r²SCAN shifted to the HSE06 gap predicts that lithium metaplumbate (space group C2/c, monoclinic) has an index of refraction along b at a wavelength of 589 nm of 2.24, a n(589 nm) at 5° from the a axis of 2.26 and a refractive index (589 nm, nearly ⊥ ab plane) of 2.28.

DFT-PBEsol predicts that In4AlPAs4 (space group I-4m2) has a bulk elastic modulus of 61 GPa.

r²SCAN+U gives Li4PbMnO6 (space group C2, monoclinic) a bulk elastic modulus of 94 GPa.

EV93 gives Au5Cu3 (space group I4mm, tetragonal) a density of states within about 0.2 eV of the Fermi energy of 0.269 states/eV per atom.

r²SCAN+rVV10 predicts that Pm-3m YPt3(100) on Pnma Ca2Sn(001) (remark: this method failed a lab check: work of separation) has a work of separation W_sep of 3.10 J m-2.

r²SCAN+U+rVV10 predicts that Ba2Ca5AgW8O32 (space group P1) (remark: the magnetic order is undecided) has a total magnetic moment per atom of 0.02 μB/atom.

r²SCAN+rVV10 gives FrCeZnSe3 (space group Cmcm, orthorhombic) a Ce-projected spin moment magnitude from a calculation with spin-orbit coupling of 1.00 μB.

DFT-HSE06 gives CuAgHgSnSe2Te2 (space group C2, monoclinic) (+1.6% biaxial strain in the (010) plane) an average volume per atom of 29.6 Å³/atom.

DFT-r2SCAN predicts that Sc3FeRu2 (space group P4/mmm, tetragonal) has an average Bader charge of Sc of 1.46 e, an average Bader charge of Fe of -1.03 e and an average Bader charge of Ru of -1.67 e.

DFT-r2SCAN gives NaAg2InF8 (space group I422, tetragonal) a Vzz at the In nucleus of 2.28 ×10²¹ V/m², an In quadrupolar asymmetry parameter ηQ of 0.00, a magnitude of the In quadrupole coupling constant of 42.6 MHz, a highest-frequency In NQR line of 7.09 MHz, a Vzz at the F nucleus of 9.83 ×10²¹ V/m² and a F quadrupolar asymmetry parameter ηQ of 0.52.

r²SCAN+rVV10 gives La6TeBr8 (space group R-3) an imaginary part of the dielectric constant due to interband transitions at 3 eV of 2.3 and an imaginary part of the dielectric constant due to interband transitions at 5 eV of 1.9.

DFT-r2SCAN gives Y5ZrZn4 (space group P4/mmm, tetragonal) an occupation n_4d per Y atom of 2.4, a centroid of the occupied Y 4d PDOS (EF = 0) of -1.59 eV, an occupation n_4d per Zr atom of 3.1, a centroid of the occupied Zr 4d PDOS (EF = 0) of -0.89 eV, an occupation n_3d per Zn atom of 9.9 and a centroid of the occupied Zn 3d PDOS (EF = 0) of -7.20 eV.

PBEsol+DMFT at 600 K with a fixed double counting, paramagnetic predicts that LiTiO2 (space group I4_1/amd, tetragonal) has a paramagnetic DMFT band gap of 0.0 eV, a DMFT mass renormalization of 1.44, a DMFT electronic specific heat coefficient per formula unit of 4.4 mJ/(mol K²), an instantaneous local moment (DFT+DMFT) of 1.376 μB and a local magnetic moment at long times in dynamical mean-field theory of 0.21 μB.

DFT-r2SCAN gives V4AgGaC2 (space group P-6m2) an average volume per atom of 12.1 Å³/atom.

DFT-r2SCAN gives YPuO5 (space group C2/c) a me* of 3.30 m₀.

r²SCAN+rVV10 predicts that VS3 (space group P2_1/m, monoclinic) (at 300 K) has an ω at 50% κph accumulation of 77 cm-1 and an ω at 90% κph accumulation of 165 cm-1.